Computed values

[r2SCAN] Mg3ZrPt4 (P4/mmm): unit cell volume = 129.0 Å³, number of atoms in the cell = 8
[PET-OMat-S (machine-learned potential)] VAu (P4/mmm, tetragonal) (remark: not the ground state): unit cell volume (Z = 1) = 31.33 Å³, volume per atom = 15.66 Å³
[PBE] InAlO3 (R3, rhombohedral): volume of the unit cell (hexagonal axes, Z = 12) = 649.0 Å³, volume per atom = 10.82 Å³
[r2SCAN] GdIr4Si (Cmmm): volume of the unit cell = 400.8 Å³, number of formula units Z = 4
[TM] Pd4Sn (Cmmm, orthorhombic): cell volume V (10 atoms) = 171.7 Å³, volume per atom = 17.17 Å³
[B3LYP] NaScTi15O32 (Pm): volume of the conventional unit cell (Z = 1) = 586.5 Å³, volume per atom = 11.97 Å³
[r²SCANh] yttrium nickelate (P2_1/c, monoclinic): volume of the conventional unit cell = 209.4 Å³, number of formula units Z = 4, volume per atom = 10.47 Å³
[r²SCAN+rVV10] FeTi4Te8 (C2/m, monoclinic): cell volume V = 655.5 Å³, number of formula units Z = 2
[PBE] zinc-blende cadmium(II) selenide (F-43m, cubic): unit cell volume (8 atoms) = 238.6 Å³, volume per atom = 29.82 Å³
[SCAN] W2ZnSi3 (P4mm, tetragonal): cell volume V = 82.10 Å³, number of formula units Z = 1
[r²SCAN+rVV10] C2N2Cl4 (P2_1/c, monoclinic): unit cell volume (16 atoms) = 308.2 Å³, volume per atom = 19.26 Å³
[PBEsol] Ag4In3SbO4S4 (I4mm, tetragonal): conventional cell volume (Z = 2) = 519.4 Å³, volume per atom = 16.23 Å³
[PBE] WC2 (P6222): unit cell volume (9 atoms) = 80.61 Å³
[r2SCAN] Pd3Ir (C2/c, monoclinic): unit-cell volume = 235.6 Å³, number of formula units Z = 4
[r²SCAN+rVV10] K2NaSbSeS3 (Pnma, orthorhombic): unit cell volume (32 atoms) = 923.2 Å³
[LDA] L21 MnAu2Al: unit cell volume = 243.4 Å³, number of atoms in the cell = 16, volume per atom = 15.21 Å³
[r2SCAN] Sn4Pb4SeSTe6 (P-1, triclinic): cell volume = 509.0 Å³, number of atoms in the cell = 16
[rev-vdW-DF2] TiGaTa2C4 (P2/m, monoclinic): unit cell volume (Z = 1) = 86.04 Å³
[PET-OMAD-S (machine-learned potential)] Sc2MoB6 (P6/mmm, hexagonal): unit cell volume (Z = 1) = 82.44 Å³
[r2SCAN] TiCrGe (I4/mmm, tetragonal): unit cell volume = 182.8 Å³, number of atoms in the cell = 12
[PET-MAD-S 1.6 (machine-learned potential)] pyrite iridium(IV) sulfide: volume of the unit cell (12 atoms) = 187.6 Å³, volume per atom = 15.63 Å³
[r2SCAN] SnCO4 (I-4): unit cell volume (12 atoms) = 147.6 Å³
[r2SCAN] B3O2F5 (Cc, monoclinic): cell volume = 454.8 Å³, number of atoms in the cell = 40
[PET-MAD-S 1.6 (machine-learned potential)] C15 NbCo2 (Fd-3m, cubic): cell volume V (Z = 8) = 296.6 Å³, volume per atom = 12.36 Å³
[HSE06] Mg2Cd3S3Se2 (R3m): cell volume V (hexagonal axes, 30 atoms) = 772.2 Å³
[LAK] Ag3Pd3Sn2 (R3m, rhombohedral): volume of the unit cell (hexagonal axes) = 448.4 Å³, number of atoms in the cell = 24, volume per atom = 18.68 Å³
[CHGNet 0.3.0 (machine-learned potential)] rubidium fluosilicate (Fm-3m, cubic): volume of the unit cell (36 atoms) = 635.3 Å³
[r2SCAN] CuZn2Ta2N5 (Cmc21): unit cell volume (40 atoms) = 501.6 Å³, volume per atom = 12.54 Å³
[PBEsol] LaAlTa2O8 (Cmmm): unit cell volume (Z = 2) = 297.0 Å³
[r2SCAN] FeRu (P6_3/mmc, hexagonal): volume of the unit cell = 51.64 Å³, number of formula units Z = 2
[r²SCAN+rVV10] Ba2Sn (Pnma, orthorhombic): volume of the conventional unit cell (12 atoms) = 518.8 Å³
[N12] AuSn (P-6m2, hexagonal): conventional cell volume (2 atoms) = 48.29 Å³, volume per atom = 24.15 Å³